monoclinic K₂TeCl₆ by r²SCAN+rVV10 -> square root of the per-axis mean-square displacement (MSD) of K at 298 K 0.221 Å, square root of the per-axis mean-square displacement (MSD) of Cl at 298 K 0.204 Å
Fe2(SO4)3 [R-3] by r²SCAN+U -> square root of the per-axis mean-square displacement (MSD) of Fe at 298 K 0.078 Å, square root of the per-axis mean-square displacement (MSD) of S at 298 K 0.077 Å, square root of the per-axis mean-square displacement (MSD) of O at 298 K 0.114 Å
TlEuMo2O8 [P4/nnc] by DFT (r2SCAN) -> square root of the per-axis mean-square displacement (MSD) of Tl at 298 K 0.174 Å, square root of the per-axis mean-square displacement (MSD) of Eu at 298 K 0.080 Å, square root of the per-axis mean-square displacement (MSD) of Mo at 298 K 0.085 Å, square root of the per-axis mean-square displacement (MSD) of O at 298 K 0.115 Å
Ba3HoRu2O9 [P63/mmc] by DFT (r2SCAN) -> square root of the per-axis mean-square displacement (MSD) of Ba at 298 K 0.091 Å, square root of the per-axis mean-square displacement (MSD) of Ho at 298 K 0.060 Å, square root of the per-axis mean-square displacement (MSD) of Ru at 298 K 0.057 Å, square root of the per-axis mean-square displacement (MSD) of O at 298 K 0.095 Å
Ba₂PdF₆ [Cmce, No. 64] by DFT (r2SCAN) -> square root of the per-axis mean-square displacement (MSD) of Ba at 298 K 0.103 Å, square root of the per-axis mean-square displacement (MSD) of Pd at 298 K 0.103 Å, square root of the per-axis mean-square displacement (MSD) of F at 298 K 0.156 Å
RuTe2 [Pa-3] by DFT (r2SCAN) -> square root of the per-axis mean-square displacement (MSD) of Ru at 298 K 0.056 Å, square root of the per-axis mean-square displacement (MSD) of Te at 298 K 0.061 Å
SnBrCl [Pnma, No. 62] by r²SCAN+rVV10 -> square root of the per-axis mean-square displacement (MSD) of Sn at 298 K 0.162 Å, square root of the per-axis mean-square displacement (MSD) of Br at 298 K 0.152 Å, square root of the per-axis mean-square displacement (MSD) of Cl at 298 K 0.146 Å
Y₃Bi₅O₁₂ [I-43m, No. 217] by DFT (r2SCAN) -> square root of the per-axis mean-square displacement (MSD) of Y at 298 K 0.083 Å, square root of the per-axis mean-square displacement (MSD) of Bi at 298 K 0.078 Å, square root of the per-axis mean-square displacement (MSD) of O at 298 K 0.099 Å
CeTi2O6 [C2/c] by DFT (r2SCAN) -> square root of the per-axis mean-square displacement (MSD) of Ce at 298 K 0.076 Å, square root of the per-axis mean-square displacement (MSD) of Ti at 298 K 0.073 Å, square root of the per-axis mean-square displacement (MSD) of O at 298 K 0.083 Å
ScIn₂AlO₆ [R3, No. 146] by DFT (r2SCAN) -> square root of the per-axis mean-square displacement (MSD) of Sc at 298 K 0.063 Å, square root of the per-axis mean-square displacement (MSD) of In at 298 K 0.062 Å, square root of the per-axis mean-square displacement (MSD) of Al at 298 K 0.062 Å, square root of the per-axis mean-square displacement (MSD) of O at 298 K 0.070 Å
Sr₂YAlS₅ [Cmc2₁, No. 36] by DFT (r2SCAN) -> square root of the per-axis mean-square displacement (MSD) of Sr at 298 K 0.109 Å, square root of the per-axis mean-square displacement (MSD) of Y at 298 K 0.090 Å, square root of the per-axis mean-square displacement (MSD) of Al at 298 K 0.097 Å, square root of the per-axis mean-square displacement (MSD) of S at 298 K 0.098 Å
trigonal Cr₂S₃ by DFT (r2SCAN) -> square root of the per-axis mean-square displacement (MSD) of Cr at 298 K 0.072 Å, square root of the per-axis mean-square displacement (MSD) of S at 298 K 0.076 Å
Ni₂InSbO₆ [R3, No. 146] by r²SCAN+U -> square root of the per-axis mean-square displacement (MSD) of Ni at 298 K 0.064 Å, square root of the per-axis mean-square displacement (MSD) of In at 298 K 0.062 Å, square root of the per-axis mean-square displacement (MSD) of Sb at 298 K 0.052 Å, square root of the per-axis mean-square displacement (MSD) of O at 298 K 0.071 Å
K₂YbMgBi₂ [P-4m2, No. 115] by r²SCAN+rVV10 -> square root of the per-axis mean-square displacement (MSD) of K at 298 K 0.166 Å, square root of the per-axis mean-square displacement (MSD) of Yb at 298 K 0.118 Å, square root of the per-axis mean-square displacement (MSD) of Mg at 298 K 0.130 Å, square root of the per-axis mean-square displacement (MSD) of Bi at 298 K 0.122 Å
Fe2Al9 [P21/c] by DFT (r2SCAN) -> square root of the per-axis mean-square displacement (MSD) of Fe at 298 K 0.063 Å, square root of the per-axis mean-square displacement (MSD) of Al at 298 K 0.095 Å
ordered Hg₀.₅Cd₀.₅S [P-4m2, No. 115] by r²SCAN+rVV10 -> square root of the per-axis mean-square displacement (MSD) of Hg at 298 K 0.187 Å, square root of the per-axis mean-square displacement (MSD) of Cd at 298 K 0.146 Å, square root of the per-axis mean-square displacement (MSD) of S at 298 K 0.134 Å